DFT results

GGA-PBEsol gives SrPb2Zr3O9 (space group Amm2) a unit cell volume of 431.4 Å³, a number of formula units Z of 2 and a volume per atom of 14.38 Å³.